## tetragonal CrInZn2S5 in I4122
r²SCAN+rVV10 results
unit cell volume: 2838 Å³
number of atoms in the cell: 144
volume per atom: 19.71 Å³

## cubic RhTa3 in Fm-3m
DFT (PBEsol) results
cell volume: 263.5 Å³
number of atoms in the cell: 16

## Co3Ag in P-6m2
PET-OMat-S (machine-learned potential) results
unit cell volume: 50.79 Å³
number of atoms in the cell: 4

## monoclinic InSc5N6 in P2/m
r2SCAN meta-GGA results
unit cell volume: 139.1 Å³
number of atoms in the cell: 12